Computed values

orthorhombic AgAsSe3 in Pna2_1, orthorhombic by r2SCAN+rVV10 -> unit cell volume 542.0 Å³, number of formula units Z 4, volume per atom 27.10 Å³
tetragonal Ba2HfPbO6 in P4/mmm, tetragonal by DFT-LDA -> unit cell volume (10 atoms) 145.4 Å³, volume per atom 14.54 Å³
chalcopyrite cadmium germanium phosphide in I-42d, tetragonal by SCAN -> unit cell volume (16 atoms) 358.4 Å³, volume per atom 22.40 Å³
V3Hg in Pm-3n by HISS (remark: doubtful) -> unit cell volume 132.1 Å³, number of formula units Z 2
monoclinic CdI3 in C2, monoclinic by DFT-LDA (remark: doubtful: it relaxed to a cell whose proportions differ from the given one's by over 8%) -> unit cell volume 588.7 Å³, number of formula units Z 4, volume per atom 36.79 Å³
cubic AuGeSb in F-43m, cubic by DFT (PBEsol) -> unit cell volume (Z = 4) 274.9 Å³
tetragonal GeSi3 in P-4m2, tetragonal by vdW-DF2 -> unit cell volume 90.64 Å³, number of atoms in the cell 4
Co5Ag6Cu in P3m1 by MACE-MPA-0 (machine-learned potential) -> unit cell volume (12 atoms) 177.7 Å³
orthorhombic Pt5Ni in Amm2, orthorhombic by HSE06 hybrid DFT (remark: doubtful) -> unit cell volume 178.8 Å³, number of atoms in the cell 12
KAlH4 in Pnma by r2SCAN meta-GGA -> unit cell volume 364.1 Å³, number of atoms in the cell 24
La2AgSi2 in C2/m by r2SCAN meta-GGA -> unit cell volume (Z = 4) 489.8 Å³, volume per atom 24.49 Å³
Ge3Si11 in R3m by GFN1-xTB (tight binding) -> unit cell volume (hexagonal axes) 942.8 Å³, number of formula units Z 3
monoclinic Hf4TeSe3 in C2, monoclinic by DFT (PBEsol) -> unit cell volume (16 atoms) 318.2 Å³
tetragonal HfNi2Si2 in I4/mmm, tetragonal by DFT (PBEsol) -> unit cell volume 132.3 Å³, number of formula units Z 2
NaCl-type indium monotelluride by r2SCAN meta-GGA -> unit cell volume (Z = 4) 240.6 Å³, volume per atom 30.07 Å³
orthorhombic YHfNi2Al4 in Amm2, orthorhombic by DFT (PBEsol) -> unit cell volume (16 atoms) 257.9 Å³, volume per atom 16.12 Å³